{"compound": "BaBi2Nb2O9", "space_group": "Cmc21", "method": "HSE06 hybrid DFT", "HSE06 integrated intensity of the strongest infrared band [km/mol per formula unit]": 3111, "ΣI_IR/V (all modes, HSE06) [km/mol per Å³]": 108.18, "HSE06-calculated ratio of the strongest infrared line's strength to the summed strength of all lines [%]": 14, "frequency of the highest optical mode at Γ calculated with the HSE06 hybrid functional, neglecting LO–TO splitting [cm^-1]": 897}